* Y4CoGa [C2/c]: r2SCAN meta-GGA N(EF) 0.65 per eV per atom
* Tl2PbRh2O6 [C2/m]: r2SCAN shifted to the HSE06 gap refractive index at 589 nm nearly normal to the ab plane 2.96, RI at 589 nm (along b) 3.98, principal refractive index at 589 nm (5° from a) 4.67
* CdZn4Te5 [R3m]: r2SCAN meta-GGA E_form -0.6 eV atom⁻¹
* Zn3BeTe4 [I-42m], F on Te's site: HSE06 hybrid DFT E(+/-) - E_VBM 1.42 eV, E_CBM - E(+/-) 1.36 eV, E(-/2-) - E_VBM 2.24 eV, E_CBM - E(-/2-) 0.55 eV, E(2-/3-) - E_VBM 2.66 eV, E_CBM - E(2-/3-) 0.12 eV